We ran DFT (r2SCAN) on rhombohedral LiBiO3 (lithium bismuthate) in R-3 and found that its volume of the unit cell (hexagonal axes, 30 atoms) is 373.2 Å³ and its volume per atom is 12.44 Å³.
We ran r2SCAN+rVV10 on tetragonal GaPdRuHf in I-4m2 and found that its unit cell volume (Z = 2) is 123.4 Å³.
We ran DFT (r2SCAN) on Zr9Ni2P4 in P4/mbm and found that its volume of the conventional unit cell is 535.8 Å³ and its number of formula units Z is 2.
We ran PET-OMat-S+D3(BJ) (machine-learned potential) on γ-trilithium vanadate and found that its unit cell volume (32 atoms) is 342.8 Å³ and its volume per atom is 10.71 Å³.
We ran DFT (r2SCAN) on Mg4Ni3 in C2/m and found that its unit cell volume is 222.0 Å³, its number of atoms in the cell is 14 and its volume per atom is 15.86 Å³.
We ran DFT (r2SCAN) on Co3IrPd4 in R-3m and found that its unit cell volume (hexagonal axes) is 647.5 Å³, its number of atoms in the cell is 48 and its volume per atom is 13.49 Å³.
We ran hybrid DFT (HSE06) on tetragonal TlRb2Cl5 in I4mm and found that its conventional cell volume is 572.0 Å³, its number of atoms in the cell is 16 and its volume per atom is 35.75 Å³.
When cubic K2SF6 in Fm-3m is calculated with DFT (r2SCAN), the volume of the unit cell is 540.9 Å³ and the number of formula units Z is 4.
When rhombohedral NbAg3SeTe3 in R3m is calculated with DFT (PBEsol), the volume of the conventional unit cell (hexagonal axes) is 727.1 Å³ and the number of formula units Z is 3.
When tetragonal In3AgP2Te2 in P-4m2 is calculated with PBEsol+D3(BJ), the unit-cell volume (8 atoms) is 224.6 Å³.
When orthorhombic Ni2Nb in Fmmm is calculated with DFT (r2SCAN), the unit cell volume is 155.9 Å³, the number of formula units Z is 4 and the volume per atom is 12.99 Å³.
We ran DFT (r2SCAN) on tetragonal HgW5Ta2Ti in P4/nmm and found that its unit cell volume is 303.8 Å³, its number of formula units Z is 2 and its volume per atom is 16.88 Å³.
When orthorhombic Nb3Ta2 in Fmmm is calculated with DFT (r2SCAN), the unit cell volume is 360.8 Å³ and the number of formula units Z is 4.
When rhombohedral MoLiK2Cl6 in R-3m is calculated with r2SCAN+U+rVV10, the unit-cell volume (hexagonal axes, Z = 6) is 1469 Å³.
We ran r2SCAN+rVV10 on YAuS2 in R-3m and found that its volume of the unit cell (hexagonal axes, 12 atoms) is 315.2 Å³ and its volume per atom is 26.27 Å³.
When orthorhombic W2TiHfSi4 in Pmmm is calculated with r2SCAN+SOC, the unit cell volume is 119.6 Å³ and the number of formula units Z is 1.
When tetragonal AgBaPO4 in P-42c is calculated with hybrid DFT (HSE06), the volume of the conventional unit cell (14 atoms) is 278.0 Å³ and the volume per atom is 19.86 Å³.
When trigonal YScN2 in P3m1 is calculated with DFT (PBEsol), the conventional cell volume is 60.55 Å³ and the number of formula units Z is 1.
We ran PET-MAD-S 1.6 (machine-learned potential) on monoclinic Bi2Mg2S4IBr in Cm and found that its volume of the unit cell (20 atoms) is 502.0 Å³ and its volume per atom is 25.10 Å³.
We ran HSEsol on triclinic BeZn7Cd8Te12Se4 in P1 and found that its volume of the unit cell (32 atoms) is 920.6 Å³ and its volume per atom is 28.77 Å³.
We ran DFT (PBEsol) on hexagonal Al2Cu3La in P6/mmm and found that its cell volume V is 98.75 Å³, its number of atoms in the cell is 6 and its volume per atom is 16.46 Å³.
When CaLaAuSi3 in Amm2 is calculated with PET-MAD-S 1.6 (machine-learned potential), the unit cell volume is 527.1 Å³ and the number of formula units Z is 4.
When orthorhombic ZrSiO4 (zirconium(IV) silicate) in C222_1 is calculated with SevenNet-0 (machine-learned potential), the volume of the conventional unit cell is 1038 Å³ and the number of formula units Z is 8.
When tetragonal Ga3P2As in I-4m2 is calculated with PET-OMat-S (machine-learned potential), the unit cell volume is 261.6 Å³ and the number of atoms in the cell is 12.
We ran GFN1-xTB (tight binding) on tetragonal Pt8Ti in I4/mmm and found that its unit cell volume is 302.9 Å³, its number of atoms in the cell is 18 and its volume per atom is 16.83 Å³.
We ran r2SCAN+U on tetragonal IrLiF4 in I-42m and found that its cell volume is 272.9 Å³ and its number of formula units Z is 4.
When rhombohedral Ga6Zn7 in R-3m is calculated with DFT (r2SCAN), the volume of the unit cell (hexagonal axes) is 637.3 Å³ and the number of atoms in the cell is 39.
When cubic V3HfCo4 in Im-3m is calculated with PET-OMat-S (machine-learned potential), the volume of the conventional unit cell is 210.2 Å³, the number of atoms in the cell is 16 and the volume per atom is 13.14 Å³.
When cubic InPtMg in F-43m is calculated with DFT (r2SCAN), the volume of the unit cell is 252.4 Å³ and the number of atoms in the cell is 12.
When monoclinic ZnMg4O5 in C2/m is calculated with r2SCANh, the unit cell volume is 186.0 Å³ and the number of formula units Z is 2.
We ran MACE-MPA-0 (machine-learned potential) on hexagonal Ru7Si4 in P-6m2 and found that its volume of the conventional unit cell is 155.0 Å³ and its number of atoms in the cell is 11.
When trigonal PbAlO3 in P-31m is calculated with MS-B86bl, the unit-cell volume (10 atoms) is 153.6 Å³.